| crystal | space group | theory | unit cell volume (hexagonal axes, Z = 3) [Å³] |
|---|---|---|---|
| Sn₃PO₄F₃ | #146 | r²SCAN+rVV10 | 546.8 |